DFT results

formula & space group & functional & remark & energy relative to the composition-weighted average of MgC2 and CaC2 in their P42/mnm forms [meV atom⁻¹] \\
\hline
Ca3MgC8 & Immm, orthorhombic & r2SCAN & doubtful: the cell and its end members may not have kept one structure & 32.79 \\